Calculated properties

Crystal; Space group; Functional; Remark; Result
orthorhombic NiO(OH)₂; P2₁2₁2₁, no. 19; r²SCAN+U; -; total spin moment 0.00 μB/formula unit
tetragonal LaAu₂; I4/mmm, no. 139; r²SCAN; -; total spin moment per formula unit 0.00 μB
NaF; P63/mmc; HSE06; -; total magnetization 0.00 μB per formula unit
rhombohedral Pb₄Bi₃Te₉; R3̄m, no. 166; r²SCAN; -; net magnetic moment 0.00 μB/formula unit
rhombohedral V₃CrN₄; R3̄m, no. 166; SCAN+rVV10; "doubtful; another spin order may be lower"; total magnetic moment 0.97 μB per formula unit
δ′-dititanium nitride; -; r²SCAN; -; total magnetic moment 0.00 μB/formula unit
bonshtedtite (sodium iron carbonophosphate); -; r²SCAN+U; -; magnetic moment 0.00 μB/formula unit
trigonal NaLa₂NS₂; P3̄m1, no. 164; r²SCAN; -; total magnetic moment per formula unit 0.00 μB
orthorhombic Mn₄PdFe; Amm2, no. 38; PBEsol; "doubtful; another spin order may be lower"; total spin moment 1.30 μB per formula unit
triclinic AgBeSi₃P₅; P1, no. 1; HSEsol; -; net magnetic moment 0.00 μB/formula unit
RhSn4; Im-3m; r²SCAN; -; total magnetic moment 0.00 μB per formula unit
cubic Ca₂RuH₆; Fm3̄m, no. 225; r²SCAN+rVV10; -; net moment per formula unit 0.00 μB